Q: What does GGA-PBEsol give for Ag3BiSe4 (I-42m)?
A: The unit cell volume is 437.3 Å³, the number of atoms in the cell is 16 and the volume per atom is 27.33 Å³.

Task: estimate the PET-OMat-S (machine-learned potential) result for cadmium germanide (Cd2Ge3) (C2/m).
Answer: unit cell volume 217.7 Å³ and number of formula units Z 2

Q: What does HSE06 hybrid DFT give for Al3Ga2PAs4 (Imm2)?
A: The unit cell volume (20 atoms) is 448.4 Å³.

Task: estimate the r2SCAN meta-GGA result for Ag3RuBr2F6 (C2/m).
Answer: unit cell volume (24 atoms) 436.8 Å³

Task: estimate the PET-OMat-S (machine-learned potential) result for HfZr3Pd2 (P4mm).
Answer: unit cell volume 120.0 Å³, number of formula units Z 1 and volume per atom 20.00 Å³

Q: What does GGA-PBE give for NaAsS2 (P21/c)?
A: The unit cell volume (Z = 4) is 396.2 Å³.

Q: What does DFT-LDA give for BiSb3P4Te4 (P1)?
A: The unit cell volume is 341.4 Å³ and the number of atoms in the cell is 12.

Task: estimate the GGA-PBEsol result for ZrRh3 (R-3m).
Answer: unit cell volume (hexagonal axes, Z = 3) 178.6 Å³ and volume per atom 14.88 Å³

Q: What does r2SCAN+rVV10 give for lead silicide (PbSi7) (I-42m)?
A: The unit cell volume (Z = 2) is 351.5 Å³.

Q: What does PBE+U give for cesium calcium cobalt fluoride (Cs4CaCo3F12) (P1)?
A: The unit cell volume (Z = 1) is 358.6 Å³.

Q: What does DFT-LDA give for indium aluminum gallium antimonide (InAl2GaSb4) (I-4)?
A: The unit cell volume is 475.2 Å³, the number of formula units Z is 2 and the volume per atom is 29.70 Å³.

Task: estimate the DFT-LDA result for magnesium cadmium selenide (MgCdSe2) (Cm).
Answer: unit cell volume 417.4 Å³ and number of atoms in the cell 16

Task: estimate the DFT-LDA result for indium aluminum sulfide (In3AlS4) (I-42m).
Answer: unit cell volume (16 atoms) 359.3 Å³ and volume per atom 22.46 Å³

Q: What does GGA-PBEsol give for gallium aluminum phosphide (GaAlP2) (P21/m)?
A: The unit cell volume is 164.5 Å³ and the number of atoms in the cell is 8.

Q: What does GGA-PBE give for Nb3CN2 (P-3m1)?
A: The unit cell volume is 65.88 Å³ and the number of formula units Z is 1.

Q: What does GGA-PBE give for In2GaSb2P (Cm)?
A: The unit cell volume is 368.0 Å³ and the number of atoms in the cell is 12.

Q: What does WC give for intermetallic W3Sn (Pm-3n)?
A: The unit cell volume (8 atoms) is 132.6 Å³ and the volume per atom is 16.58 Å³.

Task: estimate the optB88-vdW result for MgZnYSi2 (Pmmm).
Answer: unit cell volume 93.90 Å³, number of atoms in the cell 5 and volume per atom 18.78 Å³

Task: estimate the r2SCAN+SOC result for cobalt niobium silicide (Co2NbSi2) (I4/mmm).
Answer: unit cell volume 125.7 Å³ and number of atoms in the cell 10

Task: estimate the MACE-MPA-0 (machine-learned potential) result for gold zinc oxide (Au2ZnO4) (I41/amd).
Answer: unit cell volume 412.4 Å³ and number of formula units Z 4

Q: What does r2SCAN meta-GGA give for intermetallic SrNi2Ga2 (I4/mmm)?
A: The unit cell volume is 181.6 Å³, the number of atoms in the cell is 10 and the volume per atom is 18.16 Å³.

Q: What does PET-OMat-S (machine-learned potential) give for barium tungsten sulfide (BaWS4) (I41/a)?
A: The unit cell volume (Z = 4) is 706.3 Å³.

Task: estimate the r2SCAN+rVV10 result for TaN (P63mc).
Answer: unit cell volume (Z = 2) 51.77 Å³

Q: What does GFN1-xTB (tight binding) give for indium aluminum nitride (In3AlN4) (Pm)?
A: The unit cell volume is 128.4 Å³ and the number of formula units Z is 1.